Compound	Space group	System	Method	Remark	Result
CsHgNpTe₃	Cmcm, #63	-	r2SCAN+rVV10	-	a-axis electron effective mass 0.22 mₑ; electron m* (∥ c) 0.38 mₑ; electron mass parallel to the b-axis 0.82 mₑ
CuAu-I ordered InGaAs2	P-4m2	-	a search for surface states (r2SCAN+rVV10)	may differ on a face or cut of like energy	calculated extension of empty surface states into the gap from the conduction band edge 0.00 eV; calculated energy by which filled surface states extend into the bandgap 0.01 eV; calculated total extent of surface states into the band gap 0.01 eV
Tl₄HgF₄	I4/m, #87	-	r2SCAN+rVV10	-	volume per atom 22.0 Å³/atom
sodium aluminum molybdate	P3̄m1, #164	-	r2SCAN	-	Al 3p PDOS per atom integrated over occupied states 0.6; occupied Al 3p band center relative to the valence band maximum -4.45 eV; Mo 4d PDOS per atom integrated over occupied states 3.4; occupied Mo 4d band center relative to the valence band maximum -3.78 eV; O 2p PDOS per atom integrated over occupied states 4.8; occupied O 2p band center relative to the valence band maximum -2.12 eV
KPmIn₂I₆	R3, #146	-	r2SCAN+rVV10	4f levels left out	energy above the ground-state hull 67 meV atom⁻¹; crystal density 4.30 g cm⁻³; SOC-corrected formation energy -1.131 eV/atom
chalcopyrite silver aluminum sulfide	-	-	vdW-DF3-opt2	-	ΔHf -0.81 eV/atom
HfCuSi₂	P4/nmm, #129	-	r2SCAN	-	crystal density 8.22 g cm⁻³; energy relative to the most stable decomposition products 8 meV atom⁻¹; cohesive energy per atom 5.37 eV/atom; electronic density of states at the Fermi level N(EF) 0.34 per eV per atom
Al2Y3	P4/mmm	at 6 GPa	r2SCAN	-	volume per atom 23.3 Å³/atom
Ag₂CdSnSe₂S₂	Fmm2, #42	In replacing Cd (In_Cd), under the most favorable growth conditions for the defect	r2SCAN+rVV10 with HSE06 band edges	-	defect formation energy with EF halfway between the VBM and CBM 0.35 eV
IrGa₂	Fm3̄m, #225	-	AM05+SOC	-	lowest q = 0 optical phonon frequency ν_opt (minus sign if imaginary) 171.7 cm^-1
Ga₅N₂As₃	Imm2, #44	-	PBEsol	-	volume per atom 17.4 Å³/atom
silver hexafluorosilicate	C2/m, #12	-	r2SCAN	-	electron Fröhlich parameter αe 4.06; Eb (electron polaron) 155 meV; polaronic electron mass 1.4 mₑ; hole Fröhlich coupling constant 14.5; averaged LO-phonon energy ELO 36 meV